Computed values

monoclinic Na3Mn3GeO8 [C2/m] by r2SCAN+U shifted to the HSE06 gap => direct-transition absorption onset at α = 1 × 10⁴ cm⁻¹ 3.39 eV, calculated absorption edge offset above Eg 0.23 eV, direct-transition absorption onset at α = 10 × 10⁴ cm⁻¹ 4.94 eV, direct absorption coefficient at 589 nm 0.00 per μm, maximum theoretical PV efficiency for a 0.5-micrometer-thick absorber (direct absorption only) 1.9 %
triclinic C6H13N15O5 [P-1] by r2SCAN+rVV10 => ΔE_hull 306 meV per atom, atomization energy per atom 4.37 eV per atom, mass density 1.82 g cm⁻³